First-principles data

crystal  space group  functional  electronic part of the relative permittivity at the r²SCAN level
rhombohedral Bi1 Te3 Y1  R-3m, No. 166  r2SCAN  13.86
monoclinic Be1 O6 V2  C2, No. 5  r2SCAN  4.52
triclinic Cl1 O5 Sc1 Te2  P-1, No. 2  r2SCAN  4.15
Pb2Ta2O7  Ima2  r2SCAN  5.74
orthorhombic Cs2 F4 Sn1  Fmm2, No. 42  r2SCAN  2.45
triclinic O8 P3 Rb1  P1, No. 1  r2SCAN  1.99
orthorhombic As2 B1 Cs2 Na1  Immm, No. 71  r2SCAN  4.69
TlBiS2  R3m  r2SCAN  11.54